First-principles data

Compound & Space group & Theory & Result \\
\hline
weberite Sr$_{2}$Sb$_{2}$O$_{7}$ & - & MACE-MPA-0 (machine-learned potential) & cell volume V (Z = 4) 619.6 Å³; volume per atom 14.08 Å³ \\
Cu4 Mo1 & I4/mmm & r2SCAN & unit-cell volume (10 atoms) 123.1 Å³ \\
ThRu3C & Pm-3m & r2SCAN & volume of the conventional unit cell 74.60 Å³; number of formula units Z 1; volume per atom 14.92 Å³ \\
Cu6 Zn6 Zr1 & Immm & r2SCAN & cell volume 348.9 Å³; number of atoms in the cell 26 \\
Te1 Zn1 & P$\bar{3}$m1 & r2SCAN+rVV10 & cell volume (4 atoms) 113.0 Å³ \\
Mn16 Nb7 Sn8 Ta1 & Fm$\bar{3}$m & r2SCAN & cell volume V 2117 Å³; number of formula units Z 4 \\
SrAg5In & I-4m2 & SevenNet-l3i5 (machine-learned potential) & conventional cell volume 304.0 Å³; number of atoms in the cell 14 \\
CrAsSiO & P4/nmm & r2SCAN & unit cell volume (Z = 2) 146.2 Å³; volume per atom 18.27 Å³ \\
Al4 S1 Se2 Te1 & P3 & PBE+D3(BJ) & volume of the unit cell (24 atoms) 604.8 Å³ \\
Ga1 In1 O3 & Pnma & LDA & conventional cell volume (Z = 4) 204.8 Å³ \\
Fe4 O5 & Cmcm & PBE+U & volume of the unit cell 374.4 Å³; number of atoms in the cell 36 \\
Cd24 O32 Ru1 Zn7 & Cm & r2SCAN & cell volume 1942 Å³; number of atoms in the cell 128 \\
Ni3 V4 & P6/mmm & r2SCAN+rVV10 & volume of the unit cell (Z = 1) 82.70 Å³; volume per atom 11.81 Å³ \\
Cl1 Pb1 Te1 Tl1 & R3m & r2SCAN & unit cell volume (hexagonal axes, 12 atoms) 415.9 Å³; volume per atom 34.66 Å³ \\
Ag1 Au3 & P$\bar{3}$m1 & PBEsol & unit cell volume 68.63 Å³; number of atoms in the cell 4 \\
Ge2 Si3 Sn1 & Imm2 & PBE & conventional cell volume (Z = 2) 285.6 Å³; volume per atom 23.80 Å³ \\
AgCdAl7 & P-3m1 & PBEsol & conventional cell volume 301.9 Å³; number of atoms in the cell 18; volume per atom 16.77 Å³ \\
6H-SiC & P6$_{3}$mc & LDA & unit cell volume 122.9 Å³; number of atoms in the cell 12 \\
B4 Mn1 & Pnnm & SevenNet-0 (machine-learned potential) & volume of the conventional unit cell (10 atoms) 71.92 Å³ \\
Ge2 O1 Zr1 & Cmmm & PBEsol & unit cell volume 261.9 Å³; number of atoms in the cell 16 \\
S6 Y5 & C2/m & r2SCAN & conventional cell volume (22 atoms) 502.7 Å³ \\
Cu1 Ga1 Se4 Zn2 & Amm2 & MACE-MPA-0 (machine-learned potential) & unit cell volume 373.2 Å³; number of atoms in the cell 16 \\
Al4 As3 Ga2 N3 & P3m1 & PET-OMat-S (machine-learned potential) & cell volume V (12 atoms) 196.4 Å³; volume per atom 16.36 Å³ \\
Ca2IrRhSi2 & P21/m & r2SCAN & unit cell volume (Z = 2) 235.6 Å³ \\
Mg2ZrGeO6 & R3 & rigid-ion Morse (force field) & unit cell volume (hexagonal axes, 30 atoms) 319.2 Å³ \\
C11H18N4O5SZn & P-1 & r2SCAN+rVV10 & cell volume V (80 atoms) 721.6 Å³ \\
Ge1 Pt2 & I4/mmm & PET-OMAD-S (machine-learned potential) & unit cell volume 98.44 Å³; number of formula units Z 2 \\
Ba2 O6 Re1 Ti1 & Fm$\bar{3}$m & MACE-MPA-0 (machine-learned potential) & volume of the unit cell 538.7 Å³; number of formula units Z 4 \\
Ti2CrSi6 & C222 & r2SCAN & unit cell volume 236.9 Å³; number of formula units Z 2; volume per atom 13.16 Å³ \\
In6Al6SbAs11 & P2221 & r2SCAN+rVV10 & unit cell volume (48 atoms) 1233 Å³ \\
Ga1 Ta1 & Cmcm & r2SCAN & volume of the conventional unit cell 129.4 Å³; number of formula units Z 4 \\
As1 Pt1 Sb1 Sr1 & Amm2 & r2SCAN & unit cell volume 392.6 Å³; number of atoms in the cell 16 \\